DFT results

crystal & space group & method & remark & result \\
\hline
Ca$_{3}$N$_{2}$ & C2/m & r²SCAN & - & magnetic moment per formula unit 0.00 μB \\
Ti$_{11}$O$_{18}$ & P1 & r2SCAN+rVV10 & the magnetic order is undecided & magnetic moment per formula unit 0.27 μB \\
Ba$_{2}$MgCl$_{6}$ & P2$_{1}$/c & r2SCAN+rVV10 & - & magnetic moment 0.00 μB per formula unit \\
Na$_{2}$CuTaSe$_{4}$ & I222 & r²SCAN & - & net moment per formula unit 0.00 μB \\
LiCd$_{2}$AlO$_{4}$ & I$\bar{4}$ & r2SCANh & - & magnetic moment 0.00 μB/formula unit \\
Cd$_{30}$SnSe$_{24}$S$_{8}$ & P$\bar{4}$3m & r2SCAN+rVV10 & - & net moment per formula unit 0.00 μB \\
ScNi2SiB2 & Cmmm & r²SCAN & - & total spin moment 0.00 μB/formula unit \\
rutile VO2 & P42/mnm & PW91 & - & net moment 1.00 μB/formula unit \\
Ni$_{3}$Ga$_{3}$Al & R3m & r²SCAN & - & total spin moment 0.00 μB per formula unit \\
Mg2Mn3O8 & C2/m & r²SCAN & other calculations of this phase find no net moment & net moment per formula unit 9.00 μB \\
monoclinic NaSbS$_{2}$ & - & r²SCAN & - & total magnetic moment 0.00 μB per formula unit \\
CoTeO3 & Pnma & rev-vdW-DF2 & not the ground state & magnetic moment 3.0 μB per formula unit \\